First-principles data

compound, space group, system, method, remark, result
Na2Sn2Bi, Cmmm, -, "Meep, on r²SCAN+rVV10", -, wire-grid extinction ratio at 193 nm 7.3 dB; wire-grid transmittance at 193 nm 26 %
Ca2Cd5, Ibam, "gap: HSE06, wavelength: 193, period: 100, width: 30, height: 150", an index that was given by hand, with an index that was given by hand, wire-grid extinction ratio at 193 nm -2.6 dB; wire-grid transmittance at 193 nm 19 %; film's refractive index n at 193 nm 0.28; film's extinction coefficient k at 193 nm 1.42
Y2Fe5Ni3B2, P6mm, -, "Meep, on r²SCAN", -, wire-grid extinction ratio at 193 nm 16.7 dB; wire-grid transmittance at 193 nm 27 %